First-principles data

Crystal, Symmetry, Functional, Result
Nb2Mn4Si5, Ibam, r²SCAN, logarithmic derivative of the magnetic moment with respect to volume 1.57; bulk modulus under hydrostatic loading 153 GPa
CaLa2Ir, R3m, r²SCAN, logarithmic derivative of the magnetic moment with respect to volume -2.47
Ga2Al3O8, C2/m, r²SCAN, logarithmic derivative of the magnetic moment with respect to volume 0.11; bulk modulus under hydrostatic loading 191 GPa
Ca2CoIr, R3m, r2SCAN+rVV10, logarithmic derivative of the magnetic moment with respect to volume 0.18; bulk modulus under hydrostatic loading 31.5 GPa